{"formula": "CaBi₂PtO₆", "sg": "R3", "xc": "DFT-r2SCAN", "αe": 2.45, "electron polaron binding energy [meV]": 97, "polaronic electron mass [m₀]": 1.2, "Fröhlich α (holes)": 3.61, "hole polaron stabilization energy [meV]": 145, "h⁺ polaron eff. mass [m₀]": 3.7}
{"formula": "LaScTeO6", "sg": "P-31c", "xc": "DFT-r2SCAN", "αe": 3.13, "electron polaron binding energy [meV]": 195, "polaronic electron mass [m₀]": 1.8, "Fröhlich α (holes)": 5.52, "average longitudinal optical (LO) phonon energy [meV]": 60}
{"formula": "ZnGeN2", "sg": "P21/c", "xc": "DFT-r2SCAN", "αe": 0.514, "electron polaron binding energy [meV]": 40, "polaronic electron mass [m₀]": 0.22, "Fröhlich α (holes)": 1.79, "hole polaron stabilization energy [meV]": 140}
{"formula": "GaH₂(BH₄) (gallaborane)", "sg": "C2/c", "xc": "r²SCAN+rVV10 and r²SCAN", "αe": 4.08, "electron polaron binding energy [meV]": 175, "polaronic electron mass [m₀]": 2.0, "Fröhlich α (holes)": 5.99, "average longitudinal optical (LO) phonon energy [meV]": 41}
{"formula": "GaAlTe₃", "sg": "Cc", "xc": "r²SCAN+rVV10 and r²SCAN", "αe": 0.385, "electron polaron binding energy [meV]": 8.5, "polaronic electron mass [m₀]": 0.25, "Fröhlich α (holes)": 0.551, "hole polaron stabilization energy [meV]": 13, "average longitudinal optical (LO) phonon energy [meV]": 22}
{"formula": "low-temperature monoclinic barium bismuth oxide", "sg": "P2₁/c", "xc": "DFT-r2SCAN", "αe": 0.824, "electron polaron binding energy [meV]": 38, "polaronic electron mass [m₀]": 0.29, "average longitudinal optical (LO) phonon energy [meV]": 45}
{"formula": "K₂S₂O₇ (potassium pyrosulphate)", "sg": "C2/c", "xc": "DFT-r2SCAN", "αe": 4.26, "electron polaron binding energy [meV]": 170, "polaronic electron mass [m₀]": 1.7, "Fröhlich α (holes)": 25.3, "average longitudinal optical (LO) phonon energy [meV]": 38}
{"formula": "Sr₄Sb₆O₁₉", "sg": "I23", "xc": "DFT-r2SCAN", "αe": 2.05, "electron polaron binding energy [meV]": 118, "polaronic electron mass [m₀]": 0.58, "Fröhlich α (holes)": 15.7, "average longitudinal optical (LO) phonon energy [meV]": 56}